Simulation summary

With vdW-DF3-opt2, we obtain for SnInSeBr [Pmn21] a net spin moment of 0.00 μ_B/atom.

Calculations on Sn3(P2S6)S [R3] with r2SCAN+rVV10 yield a ΔE_f of -0.30 eV per atom.

With DFT (r2SCAN), we obtain for BeKAs [P-6m2] a ρ_calc of 3.01 g/cm3 and a cohesive energy E_c of 3.04 eV per atom.

With hybrid DFT (HSE06), we obtain for Cs3Au(N3)2 [P4/nbm] a calculated minimum direct band gap of 3.50 eV.

With DFT (r2SCAN), we obtain for Li2GeS2 [P21/m] a net spin moment of 0.00 μ_B/atom.

With DFT (r2SCAN), we obtain for Lu2RuZn [Amm2] an atomic volume of 20.3 A^3/atom.

Calculations on MnTiH4 [P4/mmm] with DFT (PBEsol) yield a net spin moment of 0.00 μ_B/atom.

With r2SCAN+U+rVV10, we obtain for Mn12F23 [Imm2] an energetic preference for ferromagnetism over the lowest-lying alternative ordering of -13 meV per magnetic atom.